Calculated properties

PET-OMAD-S (machine-learned potential) predicts that trigonal Ag2Rh3Sb [P-3m1] ((0001) biaxial strain, ε = -1.2%) has a lowest zone-center optical phonon frequency (negative if imaginary) of 85.78 1/cm.
GGA-PBEsol gives tetragonal Cu2InMg3 [P4/mmm] a lowest zone-center optical phonon frequency (negative if imaginary) of 58.36 1/cm.
GGA-PBEsol predicts that tetragonal CuNb2Sb3 [P-4m2] (ε_[001] = -1.5%, uniaxial) has a lowest zone-center optical phonon frequency (negative if imaginary) of 92.65 1/cm.
PET-OMAD-S (machine-learned potential) predicts that hexagonal CdCu6In [P-6m2] has a lowest zone-center optical phonon frequency (negative if imaginary) of 71.66 1/cm.
HSE12+SOC gives tetragonal Ag2AuSn [P4/mmm] a lowest zone-center optical phonon frequency (negative if imaginary) of 64.03 1/cm.
optB88-vdW gives trigonal LaLi3Sb2 [P-3m1] a lowest zone-center optical phonon frequency (negative if imaginary) of 87.95 1/cm.
GFN1-xTB (tight binding) gives orthorhombic C3Si2 [Imm2] a lowest zone-center optical phonon frequency (negative if imaginary) of 63.16 1/cm.
LC-ωPBE gives antifluorite Li2Te [Fm-3m] ((001) biaxial strain, ε = -1%) a lowest zone-center optical phonon frequency (negative if imaginary) of 272.9 1/cm.